Computed values

When rock-salt NaF (Fm-3m) (+2% uniaxial strain along [111], other dimensions held) is calculated with r²SCAN+D3(BJ), the strain energy is 1.035 meV/atom and the uniaxial stress σ (positive in tension) is 1.794 GPa. When fcc rhodium (pressure: 10 GPa) is calculated with DFT (PBEsol), the mean density of states in a window of roughly ±0.2 eV centred on EF is 1.204 states/eV per atom, the average vF is 6.451 10⁵ m/s, the modulus of rigidity (Hill average) is 195.0 GPa, the VRH-averaged elastic modulus E is 492.7 GPa, the C11 is 539.4 GPa and the C12 is 251.6 GPa. In experiments on Rh (Fm-3m) at ambient pressure, the shear modulus is 153 GPa, the Young's modulus is 378.54 GPa and the C12 is 194 GPa (single crystal). In experiments on Rh (fcc, Fm-3m) at ambient pressure, the C11 is 413 GPa (300 K). We ran PBEsol with the coupling to phonons on half-Heusler MgCuSb and found that its γ is 1.14 mJ/(mol K²). We ran rev-vdW-DF2 on a free-standing 2D crystal of WSeTe (Imm2) (2-layer stack) and found that its cleavage energy is 0.36 J m⁻².